DFT results

According to r2SCAN+U, RaSrCu<sub>2</sub>O<sub>4</sub> (P4/mmm, no. 123) has a magnetization M of 0.00 μB/atom.

According to r2SCAN, LaTaO<sub>4</sub> (C2/c, no. 15) has a magnetization M of 0.00 μB/atom.